DFT results

GeS (P6_3mc), at a temperature of 600 K by r2SCAN+rVV10 -> κ_ph 2.2 W/(m K), lattice thermal conductivity κ_pure of isotopically pure material 2.3 W/(m K), phonon thermal conductivity for a grain size of 100 nm 1.9 W/(m K), lattice heat diffusivity 1.3 mm²/s, C_V/V 1.73 MJ/(m³ K), heat-capacity-weighted anharmonic phonon linewidth as a percentage of frequency 6.3
VAl2MgO6 (P1), at a temperature of 600 K by r2SCAN+U -> lattice contribution to the thermal conductivity parallel to a 6.6 W/(m K), b-axis lattice thermal conductivity 5.9 W/(m K), κ_L,c 6.1 W/(m K)
Mn2SnSe4 (Pnma), at 300 K by r2SCAN+rVV10 -> lattice contribution to the thermal conductivity parallel to a 0.86 W/(m K), b-axis lattice thermal conductivity 1.3 W/(m K), κ_L,c 1.6 W/(m K)
thermessaite (K2AlSO4F3), at a temperature of 300 K by r2SCAN meta-GGA -> κ_ph 1.1 W/(m K), lattice thermal conductivity κ_pure of isotopically pure material 1.1 W/(m K), phonon thermal conductivity for a grain size of 100 nm 1.1 W/(m K), lattice heat diffusivity 0.52 mm²/s, C_V/V 2.15 MJ/(m³ K)
CuMnP2O8 (P2_1/m), at a temperature of 600 K by r2SCAN+U -> lattice contribution to the thermal conductivity parallel to a 0.93 W/(m K), b-axis lattice thermal conductivity 2.4 W/(m K), κ_L,c 2.0 W/(m K)
Ba2CuUO6 (I4/m), at 300 K by r2SCAN meta-GGA -> lattice contribution to the thermal conductivity parallel to a 2.3 W/(m K), b-axis lattice thermal conductivity 2.3 W/(m K), κ_L,c 1.8 W/(m K)
La2TeS2 (Immm), at 300 K by r2SCAN+rVV10 -> κ_ph 3.2 W/(m K), lattice thermal conductivity κ_pure of isotopically pure material 3.2 W/(m K), phonon thermal conductivity for a grain size of 100 nm 2.3 W/(m K), lattice heat diffusivity 2.9 mm²/s, C_V/V 1.10 MJ/(m³ K), heat-capacity-weighted anharmonic phonon linewidth as a percentage of frequency 6.7
Sn2NiFeNb2 (I-42d), at a temperature of 300 K by r2SCAN meta-GGA -> κ_ph 17 W/(m K), lattice thermal conductivity κ_pure of isotopically pure material 17 W/(m K), phonon thermal conductivity for a grain size of 100 nm 10 W/(m K), lattice heat diffusivity 7.8 mm²/s, C_V/V 2.18 MJ/(m³ K), heat-capacity-weighted anharmonic phonon linewidth as a percentage of frequency 0.61
RbNaPb2As2 (P3m1), at 300 K by r2SCAN+rVV10 -> lattice contribution to the thermal conductivity parallel to a 1.7 W/(m K), b-axis lattice thermal conductivity 1.7 W/(m K), κ_L,c 0.77 W/(m K)
mullite-type Al4Bi2O9, at a temperature of 300 K by r2SCAN meta-GGA -> lattice contribution to the thermal conductivity parallel to a 7.9 W/(m K), b-axis lattice thermal conductivity 9.2 W/(m K), κ_L,c 9.3 W/(m K)
CaSnS2F (P4/nmm), at 600 K by r2SCAN+rVV10 (remark: metallic, and in good metals electrons carry most of the heat; the lattice part leaves out scattering by electrons, so may be too high) -> κ_ph 2.1 W/(m K), lattice thermal conductivity κ_pure of isotopically pure material 2.1 W/(m K), phonon thermal conductivity for a grain size of 100 nm 1.9 W/(m K), lattice heat diffusivity 1.0 mm²/s, C_V/V 2.04 MJ/(m³ K), heat-capacity-weighted anharmonic phonon linewidth as a percentage of frequency 5.9
Nd3AgSiS7 (P63), at 600 K by r2SCAN meta-GGA -> κ_ph 1.2 W/(m K), lattice thermal conductivity κ_pure of isotopically pure material 1.3 W/(m K), phonon thermal conductivity for a grain size of 100 nm 1.1 W/(m K), lattice heat diffusivity 0.69 mm²/s, C_V/V 1.82 MJ/(m³ K), heat-capacity-weighted anharmonic phonon linewidth as a percentage of frequency 4.0